According to r2SCAN+D3(BJ), Cu₂ZrTe₃ [P2₁/m] has a unit cell volume of 307.9 Å³ and a number of formula units Z of 2.
According to DFT-r2SCAN, potassium hexaiodotellurate(IV) [Fm3̄m] has a volume of the conventional unit cell of 1604 Å³ and a number of formula units Z of 4.